crystal, symmetry, theory, cell volume V (Z = 1) [Å³], volume per atom [Å³]
Ti4Ni3P8, P-4m2, SevenNet-l3i5 (machine-learned potential), 199.4, 13.29